{"compound": "BaMn2O8", "space_group": "Fddd", "method": "r²SCAN", "electron effective mass m_n* (density of states) [mₑ]": 5.3, "N_C (300 K) [cm^-3]": 3e+20, "separation between the lowest conduction band and the next one of the same spin [eV]": 0.00, "hole effective mass [mₑ]": 3.5, "m_h* (DOS) [mₑ]": 5.3, "VB effective density of states at 300 K [cm^-3]": 3e+20}
{"compound": "InScN2", "space_group": "P4/nmm", "method": "SOGGA11", "atomic volume [Å³ per atom]": 12.1}
{"compound": "Zr2Ti3Sn4", "space_group": "P21/c", "method": "r²SCAN", "incompressibility [GPa]": 113}
{"compound": "RhNb2O7", "space_group": "P1", "method": "r²SCAN+rVV10", "atomic volume [Å³ per atom]": 13.5}
{"compound": "Fe3As", "space_group": "P63/mmc", "system": "(0001) face, film 6.3 angstroms in thickness", "method": "LDA+SOC", "work function [eV]": 4.81}
{"compound": "Ga4PbO8", "space_group": "C2/m", "system": "temperature: 300, mass of: Pb, mass: 118.7", "method": "Boltzmann equation in the hybrid HSE06, with Pb's mass set to 118.7", "direction-averaged lattice thermal conductivity κ_lat at 300 K from the HSE06 phonon BTE with one element's atomic mass altered [W/(m·K)]": 9.33, "κ_L along the highest-κ_L direction with one element's mass modified (BTE, HSE06, 300 K) [W/(m·K)]": 12.75, "lattice thermal conductivity along the least conductive direction at 300 K (BTE, HSE06, atomic mass of one element changed) [W/(m·K)]": 6.21, "ratio of maximum to minimum directional lattice thermal conductivity at 300 K from the Boltzmann transport equation with HSE06 and a modified atomic mass for one element": 2.05, "HSE06-BTE mean phonon thermal conductivity κ_ph at 300 K with no isotope disorder and the mass of one element substituted [W/(m·K)]": 9.38, "HSE06-BTE average phonon linewidth normalized by frequency at 300 K with mass substitution on one element [%]": 1.80}
{"compound": "ZnAuPd2Sc4", "space_group": "R-3m", "method": "r²SCAN", "shear modulus μ [GPa]": 37.3, "Young's modulus of elasticity [GPa]": 100, "Poisson's ratio σ": 0.35, "D_calc [g/cm³]": 7.38, "incompressibility K [GPa]": 108, "universal anisotropy index A^U": 0.29}
{"compound": "LaLiK2Br6", "space_group": "P21/c", "method": "r²SCAN+rVV10", "formation energy [eV atom⁻¹]": -2.04}
{"compound": "Al4SnFe7", "space_group": "P-3m1", "method": "SevenNet-l3i5 (machine-learned potential)", "Hill-averaged shear modulus G_H [GPa]": 45.91, "polycrystalline Young's modulus (Hill) [GPa]": 125.5, "single-crystal elastic constant C11 [GPa]": 270.1, "single-crystal elastic constant C12 [GPa]": 113.8, "single-crystal elastic constant C13 [GPa]": 99.59, "single-crystal elastic constant C33 [GPa]": 244.4}
{"compound": "alpha-quartz SiO2", "system": "Hf dopant on a Si site neighboring H at an interstitial site", "method": "r²SCAN", "metastable E(+/0) - E_VBM [eV]": 4.65, "metastable E(0/-) - E_VBM [eV]": 3.26}
{"compound": "Cd5B3O9F", "space_group": "Cm", "system": "mobile holes (h⁺)", "method": "r²SCAN + spin-orbit coupling", "remark": "The holes are so heavy that they may hop rather than move in bands, which the calculation assumes", "(PF/τ)_max (300 K) [×10¹⁰ W/(m K² s)]": 8.5, "(PF/τ)_max (600 K) [×10¹⁰ W/(m K² s)]": 9.2, "(PF/τ)_max (900 K) [×10¹⁰ W/(m K² s)]": 9.9}
{"compound": "MgTm2Ge2", "space_group": "P4/mbm", "system": "(110) face, top layer a half-occupied layer of Mg, then Tm", "method": "r²SCAN", "shift of the outer Mg atoms toward the vacuum, relative to the slab midplane [Å]": -0.06}
{"compound": "C22H24O16Sm2", "space_group": "P-1", "method": "r²SCAN+rVV10", "24 component of the elastic stiffness tensor in Voigt notation [GPa]": 2.3, "25 component of the elastic stiffness tensor in Voigt notation [GPa]": 2.4, "26 component of the elastic stiffness tensor in Voigt notation [GPa]": -5.2, "34 component of the elastic stiffness tensor in Voigt notation [GPa]": 12.4, "35 component of the elastic stiffness tensor in Voigt notation [GPa]": 6.1, "36 component of the elastic stiffness tensor in Voigt notation [GPa]": 3.1}
{"compound": "V10Mg9O24", "space_group": "P-1", "method": "r²SCAN+U", "44 component of the elastic stiffness tensor in Voigt notation [GPa]": 58.0, "55 component of the elastic stiffness tensor in Voigt notation [GPa]": 53.3, "66 component of the elastic stiffness tensor in Voigt notation [GPa]": 83.6, "14 component of the elastic stiffness tensor in Voigt notation [GPa]": 15.8, "15 component of the elastic stiffness tensor in Voigt notation [GPa]": 0.3, "16 component of the elastic stiffness tensor in Voigt notation [GPa]": 1.6}
{"compound": "Cu2Bi2O2SeS", "space_group": "P4mm", "system": "n-type carriers", "method": "r²SCAN + spin-orbit coupling", "remark": "The undoped crystal's own electrons and holes change the coefficient by 10 μV/K or more up to 10¹⁹ per cm³ at 600 K and up to 10¹⁹ at 900 K, and the second set's often at heavier doping and lower temperature too. Those values hang on the gap, and on giving electrons and holes the same relaxation time. r2SCAN usually makes a gap too narrow. HSE06 gives these bands a gap of 0.82 eV", "thermopower S with 1e+18 carriers/cm³ at 300 K [uV/K]": -321, "thermopower S with 1e+19 carriers/cm³ at 300 K [uV/K]": -152, "thermopower S with 1e+20 carriers/cm³ at 300 K [uV/K]": -73}
{"compound": "FeHfSi2", "space_group": "Immm", "method": "r²SCAN", "5d-projected electron count per Hf site in the occupied bands": 3.4, "occupied Hf 5d band centre relative to E_F [eV]": -3.15, "3d-projected electron count per Fe site in the occupied bands": 7.0, "occupied Fe 3d band centre relative to E_F [eV]": -2.52, "3p-projected electron count per Si site in the occupied bands": 2.9, "occupied Si 3p band centre relative to E_F [eV]": -4.27}
{"compound": "AlGaCo4Mn2", "space_group": "P4/mmm", "method": "r²SCAN", "incompressibility [GPa]": 194}
{"compound": "sinoite (Si2N2O)", "system": "O-on-N antisite defect neighboring a Si monovacancy", "method": "r²SCAN", "remark": "O_N–v_Si can rearrange into a lower defect; v_Si can rearrange into a lower defect", "binding energy (energy cost of separating the pair) for (O_N-V_Si)• formed from O_N• + V_Si× [eV]": 1.67, "binding energy (energy cost of separating the pair) for (O_N-V_Si)× formed from O_N• + V_Si′ [eV]": 3.20}
{"compound": "C10H10N4OS", "space_group": "P-1", "method": "r²SCAN + spin-orbit coupling", "electronic band gap at the r2SCAN+SOC level [eV]": 2.38}
{"compound": "CoCu2GdBa2O7", "space_group": "Pmmm", "method": "r²SCAN+U", "shear modulus μ [GPa]": 62, "Young's modulus of elasticity [GPa]": 159}
{"compound": "TaFeP", "space_group": "Pnma", "method": "r²SCAN", "λ_ep": 0.15, "proportion of the total e-ph coupling strength λ carried by the three lowest-lying branches [%]": 10, "superconducting transition temperature [K]": 0.00, "superconducting Tc from anisotropic theory [K]": 0.00, "electronic specific heat coefficient γ including electron-phonon enhancement [mJ/(K² mol of formula units)]": 1.9, "N_↑(E_F) + N_↓(E_F) [per eV per atom]": 0.23}
{"compound": "AgGaS2 (110) (I-42d)/AgAlS2 (110) (I-42d) interface, lattice match 3", "method": "r²SCAN+rVV10 with dielectric-dependent hybrid r²SCAN band edges", "remark": "this method missed its lab check", "valence band offset E_v(film) − E_v(substrate) [eV]": 0.42, "conduction band offset E_c(film) − E_c(substrate) [eV]": -0.73}
{"compound": "MnYBaSe4", "space_group": "P-1", "method": "HSE", "calculated band-gap energy [eV]": 0.96}
{"compound": "Ga3CoCa", "space_group": "C2/m", "method": "r²SCAN", "magnetic moment on the cobalt atom [μ_B]": 0.87}
{"compound": "ZnCd2Te2Se", "space_group": "Cmc21", "method": "r²SCAN+rVV10", "Debye sound velocity [km/s]": 1.91, "highest acoustic velocity v_max over all propagation directions [km/s]": 3.85, "lowest elastic wave velocity along any direction [km/s]": 1.56, "longitudinal acoustic impedance of the polycrystalline aggregate [MRayl]": 20.3, "Cahill–Watson–Pohl κ_L,min at T = 300 K [W/(m·K)]": 0.39}
{"compound": "Au2NaRbSe2", "space_group": "Amm2", "method": "r²SCAN+rVV10", "formation energy [eV atom⁻¹]": -0.71}
{"compound": "LaPb4KSe6", "space_group": "I41/amd", "method": "HSE", "calculated minimum vertical gap between the valence and conduction bands [eV]": 1.50}
{"compound": "Nb2Hf2CN3", "space_group": "P4/mmm", "system": "neutral Hf monovacancy (next to 2 C and 4 N), supercell size: 32 atoms", "method": "r²SCAN", "density of states within about 0.4 eV of the Fermi energy [states/eV per atom]": 0.287}
{"compound": "PuNpLi2N4", "space_group": "I-4m2", "method": "r²SCAN", "electron effective mass m_n* (density of states) [mₑ]": 3.3, "N_C (300 K) [cm^-3]": 1.5e+20, "separation between the lowest conduction band and the next one of the same spin [eV]": 0.20, "opposite-spin CB edge relative to the overall CB minimum [eV]": 0.92, "hole effective mass [mₑ]": 0.47, "m_h* (DOS) [mₑ]": 0.52}
{"compound": "Sn2AcKCl8", "space_group": "P-1", "method": "r²SCAN+rVV10", "mean K Bader volume [Å³]": 21.5, "mean Ac Bader volume [Å³]": 25.1, "mean Sn Bader volume [Å³]": 26.0, "mean Cl Bader volume [Å³]": 34.4}
{"compound": "C3H5N4NaO6", "space_group": "P21/c", "method": "r²SCAN+rVV10 shifted to the HSE06 gap", "direct absorption edge (α = 1 μm⁻¹) [eV]": 4.93, "calculated optical absorption onset relative to E_g [eV]": 0.30, "direct absorption edge (α = 10 μm⁻¹) [eV]": 5.94, "absorption coefficient at 589 nm from direct transitions [per μm]": 0.00, "η_max of an ideal 0.5 μm thick solar cell (direct transitions only) [%]": 0.0}
{"compound": "EuOF", "space_group": "R-3m", "system": "at 600 K", "method": "r²SCAN", "lattice thermal conductivity along the a axis within a single 100 nm grain [W/(m·K)]": 3.5, "intragranular κ_lat along the b axis (grain size 100 nm) [W/(m·K)]": 3.5, "single-grain lattice thermal conductivity κ_l (c axis, 100 nm grain) [W/(m·K)]": 2.3}